{"formula": "Cs3Mg2PuCl9", "sg": "P-3m1", "xc": "r2SCAN+rVV10", "magnetic moment [μB per atom]": 0.40}
{"formula": "NaLuS2", "sg": "R-3m", "case": "interstitial S, in the growth that favours it most", "xc": "r2SCAN with HSE06 band edges", "formation energy with Fermi level in mid gap [eV]": 1.74}
{"formula": "Ta5VN6", "sg": "P-6", "xc": "N12", "theoretical band gap [eV]": 0.00}
{"formula": "barium silver fluoride BaAg2F8", "sg": "I-4", "xc": "r²SCAN", "bulk over shear modulus": 3.20, "longitudinal sound speed [km/s]": 2.82, "transverse sound speed [km/s]": 1.33, "mean sound speed [km/s]": 1.49, "Debye temperature [K]": 178, "minimum lattice thermal conductivity [W/(m K)]": 0.49}
{"formula": "2H-molybdenum diselenide", "xc": "LDA", "theoretical widest gap near the Fermi level [eV]": 0.804, "theoretical gap between filled and empty levels [eV]": 0.804, "measured": "band gap = 1.1 eV (2H, bulk, indirect)"}
{"formula": "SnAg2TeS2", "sg": "Cmc21", "xc": "r2SCAN+rVV10", "electron density of states mass [m_e]": 0.10, "effective density of conduction states at 300 K [per cm³]": 8.2e+17, "distance to the next conduction band [eV]": 0.66, "hole mass [m_e]": 0.76, "hole density of states mass [m_e]": 1.3, "effective density of valence states at 300 K [per cm³]": 3.7e+19}
{"formula": "cesium rubidium uranium oxide Cs3Rb2UO6", "sg": "C2/m", "xc": "r²SCAN", "magnetisation [T]": 0.043, "spin polarisation at Fermi level [%]": -99}
{"formula": "Sc6C2O3", "sg": "C2/m", "xc": "r²SCAN", "resistivity at 300 K of a square wire 8 nm wide in r2SCAN [μΩ cm]": 35.8}